DFT results

compound & symmetry & functional & mean nearest-neighbour (NN) distance of selenium for a coordination number of 4 [Å] & mean nearest-neighbour (NN) distance of sulfur for a coordination number of 4 [Å] \\
\hline
Sc$_{2}$Zr$_{2}$Se$_{5}$S & #6 & r2SCAN & 2.722 & 2.607 \\